| Compound | Space group | Method | Result |
|---|---|---|---|
| orthorhombic In3As2P | Cmc2_1 | r2SCAN meta-GGA | cell volume V (Z = 4) 660.8 Å³ |
| Zr3Te2 | I4/mmm | r2SCAN+D3(BJ) | conventional cell volume 254.4 Å³; number of formula units Z 2 |